According to GGA-PBE, Be2Ti3N4 (space group R-3m) has a cell volume V (hexagonal axes, Z = 3) of 231.4 Å³.

At the LDA level, Cd4 Se1 Te3 (space group No. 25) shows a cell volume V of 255.7 Å³, a number of atoms in the cell of 8 and a volume per atom of 31.96 Å³.